First-principles data

Q: What does r²SCAN+rVV10 give for monoclinic La6Sb3TeSe2 in C2/m, monoclinic?
A: The average La Bader charge is 1.57 e, the average Sb Bader charge is -1.68 e, the average Te Bader charge is -1.39 e and the average Se Bader charge is -1.48 e.

Q: What does r²SCAN+rVV10 give for orthorhombic UAgSr2S5 in Cmc2_1, orthorhombic?
A: The average Ag Bader charge is 0.35 e, the average Sr Bader charge is 1.55 e, the average U Bader charge is 2.13 e and the average S Bader charge is -1.12 e.